First-principles data

Bi₂CrNiO₆ (space group C2/c) | PBE+U | unit cell volume (40 atoms): 492.0 Å³ | volume per atom: 12.30 Å³
ScInN₂ (space group P4/nmm) | r²SCAN | unit cell volume: 96.72 Å³ | number of formula units Z: 2